Computed values

Formula & Space group & Functional & Result \\
\hline
GaAlO3 & R32, No. 155 & r2SCAN meta-GGA & Δa/a (%) per 1% ΔV/V 0.31; Δc/c (%) per 1% ΔV/V 0.37 \\
P4ON6 & Pc & r2SCAN meta-GGA & average atomic basin volume of phosphorus from Bader analysis 3.4 Å3; average atomic basin volume of oxygen from Bader analysis 15.2 Å3; average atomic basin volume of nitrogen from Bader analysis 17.9 Å3 \\
CoHfF6 & R-3, No. 148 & r²SCAN+U and HSE06 & max. polar LO freq. 618 1/cm \\
Ca3Ag6Sn5 & Immm, No. 71 & r2SCAN meta-GGA & Re εr at 633 nm wavelength -0.49; ε″(633 nm) 22 \\
Sr2In2Ga & C2/m & r2SCAN meta-GGA & average net Bader charge per Sr atom 1.32 e; average net Bader charge per In atom -0.92 e; average net Bader charge per Ga atom -0.80 e \\
film of Cu3Au(111) on Mo5Si3(101) & - & r²SCAN+rVV10 & interfacial work of separation 3.31 J m⁻²; min(W_sep, 2γ_metal) 3.26 J m⁻²; wetting angle 0 deg; metal–substrate distance 1.51 angstrom \\
C14H20N2O & P-1, No. 2 & r²SCAN+rVV10 shifted to the HSE06 gap & index of refraction at 51° to the b-axis for a wavelength of 589 nm 1.63; index of refraction at 35° to the a-axis for a wavelength of 589 nm 1.67; refractive index at 36° from [001] at a wavelength of 589 nm 1.72 \\
KBrI2 & P6_3/mmc, No. 194 & r²SCAN+D3(BJ) & electron effective mass m* 0.58 mₑ \\